Calculated properties

Crystal & Space group & System & Functional & Lowest ω$_{opt}$(Γ) (< 0 if imaginary) [cm⁻¹] \\
\hline
rhombohedral MgTe & #166 & - & rVV10 & 58.91 \\
trigonal InAl$_3$Sb$_4$ & #156 & +2% biaxial strain in the (11-20) plane & r2SCAN & 35.60 \\
hexagonal Ca$_4$N$_2$ClI & #187 & at 8 GPa & r2SCAN & 82.26 \\
cubic BP & - & -0.8% uniaxial strain along [001] & r2SCAN & 822.2 \\